{"compound": "Ti2Sm2O5S2", "space_group": "I4/mmm, #139", "method": "vdW-DF-cx", "volume of the conventional unit cell [Å³]": 332.4, "number of atoms in the cell": 22}
{"compound": "CdMgSSe", "space_group": "P3m1, #156", "method": "PBEsol", "volume of the conventional unit cell [Å³]": 203.0, "number of formula units Z": 2}
{"compound": "RuMo2TiN4", "space_group": "P-3m1, #164", "method": "rev-vdW-DF2", "volume of the conventional unit cell (8 atoms) [Å³]": 78.99}
{"compound": "Bi2In2SSeTe4", "space_group": "Cm, #8", "method": "rVV10", "volume of the conventional unit cell [Å³]": 638.1, "number of formula units Z": 2}
{"compound": "Sn5PbBa4O15", "space_group": "P4/mmm, #123", "method": "MACE-MPA-0 (machine-learned potential)", "volume of the conventional unit cell [Å³]": 363.1, "number of atoms in the cell": 25, "volume per atom [Å³]": 14.52}
{"compound": "NbHfPb2O6", "space_group": "P4/mmm, #123", "method": "SevenNet-l3i5 (machine-learned potential)", "volume of the conventional unit cell (10 atoms) [Å³]": 141.6, "volume per atom [Å³]": 14.16}
{"compound": "TiZrHf2S8", "space_group": "I-42m, #121", "method": "SevenNet-l3i5+D3(BJ) (machine-learned potential)", "volume of the conventional unit cell [Å³]": 475.6, "number of formula units Z": 2, "volume per atom [Å³]": 19.82}
{"compound": "ThCr2Si2-type Ni2CeAs2", "method": "MACE-MPA-0 (machine-learned potential)", "volume of the conventional unit cell [Å³]": 166.9, "number of atoms in the cell": 10, "volume per atom [Å³]": 16.69}
{"compound": "K2SI3Br3", "space_group": "Fmm2, #42", "method": "LDA", "volume of the conventional unit cell (Z = 4) [Å³]": 1119}
{"compound": "ilmenite-type nickel titanate", "method": "r2SCAN+U", "volume of the conventional unit cell (hexagonal axes, Z = 6) [Å³]": 303.9}
{"compound": "Ni3CoFeCe", "space_group": "P-6m2, #187", "method": "r2SCAN", "volume of the conventional unit cell (Z = 1) [Å³]": 82.98}
{"compound": "W3Ta4", "space_group": "I4/mmm, #139", "method": "r2SCAN", "volume of the conventional unit cell (Z = 2) [Å³]": 238.1, "volume per atom [Å³]": 17.01}
{"compound": "lithium permanganate", "space_group": "C2/m, #12", "method": "r2SCAN+rVV10", "volume of the conventional unit cell [Å³]": 300.7, "number of atoms in the cell": 24}
{"compound": "MoReO6", "space_group": "P4/mmm, #123", "method": "r2SCAN", "volume of the conventional unit cell (Z = 1) [Å³]": 106.9}
{"compound": "Be2NaRbF6", "space_group": "C2/m, #12", "method": "r2SCAN", "volume of the conventional unit cell [Å³]": 574.0, "number of formula units Z": 4}
{"compound": "MoW3O8", "space_group": "Imm2, #44", "method": "PBE+D3(BJ)", "volume of the conventional unit cell [Å³]": 276.8, "number of formula units Z": 2}
{"compound": "Tl4Ir4Ba3", "space_group": "I-43m, #217", "method": "r2SCAN", "volume of the conventional unit cell [Å³]": 589.6, "number of atoms in the cell": 22, "volume per atom [Å³]": 26.80}
{"compound": "BiNiBaO6", "space_group": "P312, #149", "method": "TM", "volume of the conventional unit cell [Å³]": 138.6, "number of atoms in the cell": 9, "volume per atom [Å³]": 15.40}
{"compound": "Al3PAsSb", "space_group": "Cm, #8", "method": "PBEsol", "volume of the conventional unit cell (Z = 2) [Å³]": 287.4, "volume per atom [Å³]": 23.95}
{"compound": "CuInSeS", "space_group": "P-4", "method": "PET-MAD-S 1.6 (machine-learned potential)", "volume of the conventional unit cell [Å³]": 365.2, "number of atoms in the cell": 16, "volume per atom [Å³]": 22.82}
{"compound": "BiCuF4", "space_group": "R-3m, #166", "method": "LDA", "volume of the conventional unit cell (hexagonal axes, 18 atoms) [Å³]": 241.4}
{"compound": "AlCuF5", "space_group": "C2/c, #15", "method": "r2SCAN+U+rVV10", "volume of the conventional unit cell [Å³]": 308.3, "number of formula units Z": 4, "volume per atom [Å³]": 11.01}
{"compound": "triiron silicide", "space_group": "Fm-3m, #225", "method": "HSE06", "remark": "doubtful", "volume of the conventional unit cell [Å³]": 190.6, "number of formula units Z": 4, "volume per atom [Å³]": 11.91}
{"compound": "Ta2Au2C", "space_group": "R-3m", "method": "r2SCAN+SOC", "volume of the conventional unit cell (hexagonal axes) [Å³]": 229.5, "number of formula units Z": 3, "volume per atom [Å³]": 15.30}
{"compound": "AuCu3-type Sn3Yb", "method": "r2SCAN", "volume of the conventional unit cell (Z = 1) [Å³]": 102.7}
{"compound": "Sb3GaAlAs5", "space_group": "Cm, #8", "method": "LDA", "volume of the conventional unit cell (20 atoms) [Å³]": 445.5}
{"compound": "AcLaI2", "space_group": "P-3m1, #164", "method": "r2SCAN", "volume of the conventional unit cell [Å³]": 142.6, "number of atoms in the cell": 4}
{"compound": "Cu3YO6", "space_group": "C2/m, #12", "method": "r2SCAN+U+rVV10", "volume of the conventional unit cell (Z = 2) [Å³]": 226.4}
{"compound": "Pd4SnN4", "space_group": "P-43m", "method": "PET-OMat-S (machine-learned potential)", "volume of the conventional unit cell [Å³]": 131.7, "number of formula units Z": 1}
{"compound": "GaIn6SbAs6", "space_group": "R3m, #160", "method": "MACE-MPA-0 (machine-learned potential)", "volume of the conventional unit cell (hexagonal axes) [Å³]": 1249, "number of formula units Z": 3}
{"compound": "Ga5In3Sb8", "space_group": "P3m1, #156", "method": "PET-MAD-S 1.6 (machine-learned potential)", "volume of the conventional unit cell (16 atoms) [Å³]": 499.2}
{"compound": "NbTaC2", "space_group": "P4/mmm", "method": "PET-MAD-S 1.6 (machine-learned potential)", "volume of the conventional unit cell [Å³]": 44.82, "number of atoms in the cell": 4, "volume per atom [Å³]": 11.20}